Simulation summary

Task: estimate the DFT (r2SCAN) result for marcasite lithium superoxide.
Answer: formation energy -0.99 eV/atom

Q: What does DFT (r2SCAN) give for trigonal calcium aluminum carbide (CaAl2C2) [P-3m1, no. 164]?
A: The electron Frohlich coupling is 0.701, the electron polaron binding is 50 meV, the electron polaron mass is 0.47 m_e, the hole Frohlich coupling is 0.850, the hole polaron binding is 60 meV and the hole polaron mass is 0.94 m_e.

Task: estimate the r2SCAN+rVV10 shifted to the HSE06 gap result for monoclinic potassium sodium hafnium chloride (KNa2HfCl8) [P2/m, no. 10].
Answer: refractive index at long wavelengths 2.24, electronic permittivity 5.00, birefringence at long wavelengths 1.387, birefringence at 589 nm 0.738, onset of direct absorption at 1 per μm 1.71 eV and calculated onset above band gap 0.00 eV

Q: What does rVV10 give for an atomically thin sheet of monoclinic zirconium titanium tin sulfide (ZrTi2Sn2S10) [C2/m, no. 12] (1-layer-thick film)?
A: The cleavage energy is 0.36 J/m2.